Within DFT (LDA), In2 Mg1 S2 Se2 (P1, #1) is found to have a volume of 25.6 Å3/atom. Ca5 Ge3 H1 (I4/mcm, #140) was studied in DFT-r2SCAN, where its volume equals 23.9 Å3/atom. Ca₂Ni₄GaSn₃ intermetallic (P4̄m2, #115) was studied in DFT-r2SCAN, where its volume equals 18.9 Å3/atom. Within DFT-r2SCAN, LaAu₂As₂ (lanthanum gold arsenide) (Cmcm, #63) is found to have a volume of 21.5 Å3/atom.